First-principles data

[DFT (PBE)] GeSn2SiO8 (Imm2): unit cell volume (24 atoms) = 258.6 Å³
[SevenNet-l3i5 (machine-learned potential)] orthorhombic SiC (Pmm2, no. 25): volume of the conventional unit cell = 88.45 Å³, number of formula units Z = 4, volume per atom = 11.06 Å³
[r2SCAN+rVV10] BaSnS3 (C2/c): cell volume = 512.4 Å³, number of atoms in the cell = 20, volume per atom = 25.62 Å³
[r2SCAN+rVV10] hexagonal Ir2Te (P6_3/mmc, no. 194): unit cell volume (6 atoms) = 110.5 Å³
[hybrid DFT (HSE06)] Rb2VMnF6 (Fm-3m): cell volume V = 604.8 Å³, number of formula units Z = 4
[DFT (PBE)] monoclinic Al2B3N3P2 (Cm, no. 8): unit cell volume = 204.4 Å³, number of formula units Z = 2, volume per atom = 10.22 Å³
[vdW-DF2] hexagonal Ru7Ir (P-6m2, no. 187): conventional cell volume = 119.7 Å³, number of atoms in the cell = 8
[PET-OMAD-S (machine-learned potential)] orthorhombic VGe2 (Fmmm, no. 69): volume of the conventional unit cell = 171.3 Å³, number of formula units Z = 4
[optB88-vdW] CuAl2-type FeGe2: unit-cell volume (12 atoms) = 173.2 Å³, volume per atom = 14.43 Å³
[revPBE+D3] Heusler Pd2ZrAl: cell volume = 255.7 Å³, number of formula units Z = 4, volume per atom = 15.98 Å³
[DFT (PBEsol)] D019 Zr3Al: unit cell volume = 163.2 Å³, number of formula units Z = 2
[DFT (PBEsol)] tetragonal Ca6CP2Te (P4/mmm, no. 123): unit-cell volume (10 atoms) = 289.9 Å³
[MACE-MPA-0 (machine-learned potential)] tetragonal ordered W0.5Mo0.5O3 (P4mm, no. 99): volume of the unit cell (8 atoms) = 116.6 Å³
[DFT (PBE)] rhombohedral LaYAl2O6 (R32, no. 155): volume of the conventional unit cell (hexagonal axes, Z = 3) = 324.6 Å³
[PBE+U] Cu2NiF5 (C2/c): cell volume = 386.6 Å³, number of formula units Z = 4
[MACE-MPA-0 (machine-learned potential)] hexagonal HfCrP (P-62m, no. 189): volume of the unit cell (Z = 3) = 128.4 Å³, volume per atom = 14.26 Å³